La2PdZnP2O2 [P-4m2] by r2SCAN meta-GGA -> cell volume (8 atoms) 143.0 Å³, volume per atom 17.87 Å³
skutterudite CeOs4P12 by DFT (PBE) -> cell volume (34 atoms) 535.2 Å³, volume per atom 15.74 Å³